r²SCAN predicts that orthorhombic Sc3NiIr2 (Cmmm) has an enthalpy of formation of -0.91 eV/atom.
r²SCAN gives monoclinic CaPt2Ge2 (C2/m) an enthalpy of formation of -0.82 eV/atom.